First-principles data

Compound; Space group; Functional; Remark; Result
orthorhombic Zr₈N₈TeSe₃; #44; PET-OMAD-S (machine-learned potential); -; volume of the conventional unit cell (40 atoms) 612.3 Å³
tetragonal ScOs₂Ge₂; #139; GGA-PBEsol; -; volume of the conventional unit cell (10 atoms) 168.0 Å³
rhombohedral CdZnTe₂; #160; Stillinger-Weber (force field); -; "volume of the conventional unit cell (hexagonal axes) 372.2 Å³; number of atoms in the cell 12"
tetragonal RbCaOsO₄; #129; r²SCAN; -; "volume of the conventional unit cell 198.5 Å³; number of formula units Z 2; volume per atom 14.18 Å³"
orthorhombic BaCaHf₂O₆; #25; GGA-PBEsol; -; "volume of the conventional unit cell 139.6 Å³; number of formula units Z 1"
YBiIrSe5; P21/m; r2SCAN+rVV10; -; "volume of the conventional unit cell 1629 Å³; number of formula units Z 8"
Ru2PtNiAl4; P4mm; r²SCAN; -; volume of the conventional unit cell (8 atoms) 105.4 Å³
orthorhombic In₄AlN₅; #44; HSE; -; "volume of the conventional unit cell 286.2 Å³; number of formula units Z 2"
Zr(HPO3)2; P-3; r2SCAN+rVV10; -; "volume of the conventional unit cell (Z = 1) 135.3 Å³; volume per atom 12.30 Å³"
PdNiSi2; Pmn21; SevenNet-0 (machine-learned potential); doubtful: it relaxed to a cell whose proportions differ from the given one's by over 8%; "volume of the conventional unit cell 108.3 Å³; number of atoms in the cell 8; volume per atom 13.54 Å³"
ZrTe5; Cmcm; vdW-DF3-opt2; -; "volume of the conventional unit cell (24 atoms) 797.8 Å³; volume per atom 33.24 Å³"
monoclinic Pd₄AgSn; #12; r²SCAN; -; "volume of the conventional unit cell 192.5 Å³; number of formula units Z 2; volume per atom 16.04 Å³"
hexagonal NaNbS₂; #194; DFT-LDA; -; "volume of the conventional unit cell 136.0 Å³; number of formula units Z 2"
triclinic C₁₄H₁₆Cl₂N₂O₆; #2; rVV10; -; volume of the conventional unit cell (Z = 1) 379.8 Å³
hexagonal YN; #194; SCAN+rVV10; -; volume of the conventional unit cell (4 atoms) 68.06 Å³
Au3Bi; Pmmn; GGA-PBEsol; -; "volume of the conventional unit cell 162.4 Å³; number of atoms in the cell 8"